Simulation summary

r2SCAN gives TaSi (space group I4_1/amd) a cell volume of 122.6 Å³, a number of formula units Z of 4 and a volume per atom of 15.32 Å³. r2SCAN gives MgCd3SeTe3 (space group P3m1) a unit cell volume of 266.0 Å³, a number of formula units Z of 1 and a volume per atom of 33.25 Å³. PET-OMat-S (machine-learned potential) predicts that Mo6Sn2O (space group Fm-3m) has a unit cell volume (36 atoms) of 577.9 Å³ and a volume per atom of 16.05 Å³. PBEsol predicts that β-PbO2 (space group P42/mnm) has a conventional cell volume (Z = 2) of 85.31 Å³.